Simulation summary

r2SCAN run on Sc4IrZn3 [P4/mmm] finished: V/N = 17.9 Å3/atom
r2SCAN run on Rb4PaO5 [I4] finished: V/N = 21.3 Å3/atom
r2SCAN run on KSrRhF6 [P312] finished: V/N = 16.6 Å3/atom
PBEsol run on copper(II) phosphide [P42/nmc] finished: V/N = 14.7 Å3/atom